[HSE06+D3] chalcopyrite ZnSnAs₂: unit cell volume (16 atoms) = 390.6 Å³, volume per atom = 24.41 Å³
[GGA-PBEsol] ZrTiRe4 (P63mc): unit cell volume (12 atoms) = 198.0 Å³
[GGA-PBEsol] BaNiSnSb (Cmcm): unit cell volume = 405.5 Å³, number of atoms in the cell = 16, volume per atom = 25.34 Å³
[r2SCAN+rVV10] Na₂AsBr₅ (C2): unit cell volume = 482.6 Å³, number of formula units Z = 2
[r²SCAN] MnGaAl2 (P42/mnm): unit cell volume = 260.5 Å³, number of formula units Z = 4
[MACE-MPA-0 (machine-learned potential)] ZrHf₂Se (Cmcm): unit cell volume = 324.4 Å³, number of atoms in the cell = 16
[r²SCAN] La₅Sn₃ (P6₃/mcm): unit cell volume (Z = 2) = 554.8 Å³
[MACE-MPA-0 (machine-learned potential)] ZrCo₄Al₅ (P4/mmm): unit cell volume (Z = 1) = 129.0 Å³
[r2SCAN+rVV10] Zr₃Ag (Fm3̄m): unit cell volume = 334.9 Å³, number of atoms in the cell = 16
[WC] Ba₂C₂Te (C2/m): unit cell volume (10 atoms) = 300.9 Å³
[PET-OMat-S (machine-learned potential)] CeRu₄Sb₁₂ (Im3̄): unit cell volume = 824.4 Å³, number of formula units Z = 2
[r²SCAN] Zr₄O (R3̄): unit cell volume (hexagonal axes, 45 atoms) = 860.8 Å³
[GGA-PBE] wurtzite BeSe (P63mc): unit cell volume = 69.62 Å³, number of atoms in the cell = 4, volume per atom = 17.41 Å³
[r²SCAN] HfZrSb (Pnma): unit cell volume (Z = 4) = 267.4 Å³
[SevenNet-0+D3(BJ) (machine-learned potential)] RbGaSbH (P3m1): unit cell volume = 105.9 Å³, number of formula units Z = 1
[LDA] IrAl₄ (R3̄m): unit cell volume (hexagonal axes) = 226.7 Å³, number of formula units Z = 3